According to r²SCAN, Mn2CoSn (Imm2) has a net magnetic moment of 0.00 μB per formula unit.
According to PBE, Cu2La4S3 (P-3m1) has a net magnetic moment of 0.00 μB per formula unit.
At the HSE06 level, Ba2Te7O16 (P2) shows a net magnetic moment of 0.00 μB per formula unit.
At the r2SCAN+rVV10 level, Zr2ScN3 (P-3m1) shows a net magnetic moment of 0.00 μB per formula unit.